Computed values

SevenNet-0 (machine-learned potential) run on CsLiHfF6 (P312) finished: cell volume V = 173.9 Å³, number of atoms in the cell = 9
DFT-r2SCAN run on Mg3V2O8 (magnesium orthovanadate) (Cmce) finished: cell volume V (52 atoms) = 572.0 Å³
DFT-r2SCAN run on RbNaO (P4/nmm) finished: cell volume V (6 atoms) = 106.6 Å³, volume per atom = 17.77 Å³
DFT-PBEsol run on Rb2NaMnO4 (P21/m) finished: cell volume V (16 atoms) = 275.5 Å³, volume per atom = 17.22 Å³
SevenNet-l3i5 (machine-learned potential) run on eta-Cu2In (P63/mmc) finished: cell volume V = 92.58 Å³, number of atoms in the cell = 6, volume per atom = 15.43 Å³
PET-OMat-S (machine-learned potential) run on vacancy-ordered double perovskite cesium hexabromostannate(IV) finished: cell volume V = 1434 Å³, number of formula units Z = 4
DFT-HSE06 run on Li2PbGeSe4 (I-42m) finished: cell volume V = 382.2 Å³, number of formula units Z = 2
DFT-r2SCAN run on BaAuInO4 (C2/m) finished: cell volume V (28 atoms) = 535.6 Å³
DFT-r2SCAN run on ScBP2 (P-3m1) finished: cell volume V (Z = 2) = 121.0 Å³
DFT-r2SCAN run on NbTa3Se8 (C2/m) finished: cell volume V = 538.1 Å³, number of atoms in the cell = 24, volume per atom = 22.42 Å³
DFT-r2SCAN run on SrPdGa2 (Cmcm) finished: cell volume V (16 atoms) = 348.0 Å³
DFT-r2SCAN run on Sc4RuCu2Al (R-3m) finished: cell volume V (hexagonal axes, Z = 3) = 419.0 Å³
HSE06+D3 run on Li4NbSe2Cl3 (P-6m2) finished: cell volume V (Z = 1) = 159.2 Å³, volume per atom = 15.92 Å³
r2SCAN+D3(BJ) run on SeO3 (P-421c) finished: cell volume V = 467.5 Å³, number of atoms in the cell = 32, volume per atom = 14.61 Å³
DFT-r2SCAN run on SnZnSe2 (I-42d) (remark: doubtful: it relaxed to a cell whose proportions differ from the given one's by over 8%) finished: cell volume V (Z = 4) = 421.6 Å³
DFT-PBE run on Ge3Cr2As4 (P63/mmc) finished: cell volume V = 340.7 Å³, number of formula units Z = 2
DFT-r2SCAN run on Ba3Y2Th3O12 (P-3m1) finished: cell volume V = 327.2 Å³, number of atoms in the cell = 20
PET-OMat-S (machine-learned potential) run on TaTiMoP3 (P3m1) finished: cell volume V = 91.32 Å³, number of formula units Z = 1, volume per atom = 15.22 Å³
DFT-PBEsol run on SnO2 (tin(IV) oxide) (Cc) finished: cell volume V (24 atoms) = 533.1 Å³, volume per atom = 22.21 Å³
SOGGA11 run on ordered Mg0.5Cd0.5S0.75Se0.25 (Pmmm) finished: cell volume V = 159.0 Å³, number of atoms in the cell = 8
DFT-PBE run on PbSi3O8 (Cmmm) finished: cell volume V (Z = 2) = 228.2 Å³, volume per atom = 9.510 Å³
DFT-r2SCAN run on V2AuC (R3m) finished: cell volume V (hexagonal axes) = 148.4 Å³, number of formula units Z = 3
DFT-PBEsol run on Ni3In5Al (P3m1) finished: cell volume V (9 atoms) = 166.0 Å³
r2SCAN+rVV10 run on Rb2CuFeCl6 (Fm-3m) finished: cell volume V = 932.4 Å³, number of atoms in the cell = 40